First-principles data

At the r²SCAN+D3(BJ) level, a two-dimensional (2D) nanosheet of TiSn₂TaS₈ (space group P2/m) (1 ML) shows a cleavage energy of 0.34 J m⁻².
According to HSE06+D3, a two-dimensional (2D) nanosheet of PtSSe (space group C2/m) (1 ML) has a cleavage energy of 0.33 J m⁻².
According to rev-vdW-DF2, a sheet of VCl3 (space group R-3) (1 layer) has a cleavage energy of 0.23 J m⁻².
At the rVV10 level, a sheet of Sn3CuO4 (space group Amm2) (2 layers) shows a cleavage energy of 0.44 J m⁻².